First-principles data

CuCNH2S2 (P212121) by DFT (r2SCAN) → Kurtz–Perry effective second-harmonic generation coefficient d_KP 0.59 pm/V, maximum SHG coefficient d for parallel pump and harmonic polarizations 0.80 pm/V, Miller's delta 0.007 pm/V
black P (Cmce), at 300 K by r2SCAN+rVV10 → third-order anharmonic force in classically sampled thermal configurations as a percent of the harmonic force 14, % of heat-carrying phonon scattering from 4ph processes 10, percentage of lattice thermal conductivity from wave-like tunnelling 0.00
ordered Ga0.25Al0.75As0.25Sb0.75 (No. 160), +3% uniaxial strain along [1-100], other dimensions held by DFT (PBEsol) (remark: without LO-TO splitting) → ω_max(Γ) 341 cm-1
AlFeY3S7 (No. 173) by DFT (r2SCAN) → magnitude of e²qQ/h at the Al site 0.825 MHz, highest ν_NQR(Al) 0.242 MHz
La2NI3 (No. 12), at 300 K by r2SCAN+rVV10 → lattice contribution to the thermal conductivity parallel to a 0.66 W/mK, LTC along the b-axis 2.8 W/mK, κ_ph ∥ c 0.85 W/mK
Ga7S10 (No. 155), p-type transport by HSE06 with spin–orbit coupling (remark: The holes are so heavy that they may hop rather than move in bands, which the calculation assumes) → S (300 K, doping 1e+18 cm⁻³) 717 μV/K, S (300 K, doping 1e+19 cm⁻³) 518 μV/K, S (300 K, doping 1e+20 cm⁻³) 318 μV/K, S (300 K, doping 1e+21 cm⁻³) 106 μV/K
NiTa8 (No. 139) by MACE-MPA-0 (machine-learned potential) (remark: without LO-TO splitting) → ω_max(Γ) 142 cm-1
ScTeH (No. 187) by PET-OMat-S (machine-learned potential) → formation energy from the elements -0.9 eV/atom
BeZn4S5 (No. 119), at 300 K by DFT (r2SCAN) → third-order anharmonic force in classically sampled thermal configurations as a percent of the harmonic force 19, % of heat-carrying phonon scattering from 4ph processes 11, percentage of lattice thermal conductivity from wave-like tunnelling 1
C9H10N2S (No. 2) by r2SCAN+rVV10 → C45 -3.3 GPa, C46 -1.2 GPa, C56 0.4 GPa
HfSSe (No. 186), on the lattice of ReSSe by r2SCAN+rVV10 → calculated electronic band gap 0.0 eV
Al3Cu2PtCo2 (No. 25) by MS-PBEl → electronic density of states near the Fermi level (within about 0.2 eV) 0.395 states/eV per atom
(11-20) ordered In0.6Ga0.4P0.8Sb0.2 surface (No. 160), 6.2 Å film by N12-SX → surface ionization potential (IP) 5.4 eV
Sr2Ba3Si2N6 (No. 15), p-type transport by r2SCAN with spin–orbit coupling → S (900 K, doping 1e+18 cm⁻³) 746 μV/K, S (900 K, doping 1e+19 cm⁻³) 548 μV/K, S (900 K, doping 1e+20 cm⁻³) 351 μV/K, S (900 K, doping 1e+21 cm⁻³) 159 μV/K
Bi2AgK5 (No. 166) by r2SCAN shifted to the HSE06 gap with spin–orbit coupling → calculated absorption onset relative to the band gap 0.52 eV, E_onset (direct absorption, α = 10/μm) 1.58 eV, direct absorption coefficient at 589 nm 18 per μm, ideal PCE at 0.5 μm absorber thickness (direct transitions only) 6.2 %
Pd7MnGe2 (No. 139) by DFT (PBEsol) → current-weighted electron mean free path at 300 K 16 nm, magnitude of the current spin polarization 0.0 %
(100) TaTi3C4 surface (No. 221), slab: large by RPBE → energy of adsorption of OH (GGA-RPBE) -0.10 eV
Si2As2O7 (No. 2) by r2SCAN+rVV10 → C11 54.5 GPa, C12 30.3 GPa, C13 11.3 GPa, C22 57.6 GPa, C23 2.9 GPa, C33 28.9 GPa
AuBa6N (No. 162) by r2SCAN+rVV10 → density of states at the Fermi level 1.04 per eV per atom
Al2GaTa (No. 139) by DFT (r2SCAN) → interband part of Im ε(ω) at a photon energy of 0.5 eV 5.4, interband part of Im ε(ω) at a photon energy of 0.75 eV 9.5, interband part of Im ε(ω) at a photon energy of 1 eV 12, interband part of Im ε(ω) at a photon energy of 1.25 eV 12, interband part of Im ε(ω) at a photon energy of 1.5 eV 11, interband part of Im ε(ω) at a photon energy of 2 eV 27
Co5Pt4Mn (No. 83) by optB88-vdW → total magnetic moment per atom 1.2 Bohr magnetons per atom
W3Se2S4 (P3m1) by r2SCAN and r2SCAN+rVV10 → static dielectric constant κ 11
(0001) Al6Ni surface (No. 148), 11.2 Å film by PBEsol+DMFT → max. long-lived d moment (PM state) 0.037 μB, max. instantaneous d moment 0.983 μB, ratio of the quasiparticle effective mass to the band mass 1.053
V2ZrF8 (No. 12) by r2SCAN+U → band gap pressure coefficient -7.8 meV/GPa, calculated band-gap deformation potential dE_g/d ln V 0.48 eV, normalized volume derivative of the magnetic moment, (V/M)(dM/dV) 0.08, bulk modulus −V(∂P/∂V) 61.3 GPa